Computed values

Calculations on tantalum diselenide (space group R-3m) with PBE+D3(BJ) yield a unit cell volume (hexagonal axes) of 193.4 Å³ and a number of formula units Z of 3.
Calculations on Sn3Si3N8 (space group R3) with PET-OMat-S (machine-learned potential) yield a unit cell volume (hexagonal axes) of 523.5 Å³ and a number of formula units Z of 3.
Calculations on Ni4NbAs2 (space group P4_2/mnm) with r2SCAN yield a unit cell volume (14 atoms) of 177.7 Å³.
Calculations on karelianite (vanadium sesquioxide) with SevenNet-l3i5 (machine-learned potential) (remark: doubtful: it relaxed to a cell whose proportions differ from the given one's by over 8%) yield a unit cell volume (hexagonal axes) of 321.8 Å³ and a number of atoms in the cell of 30.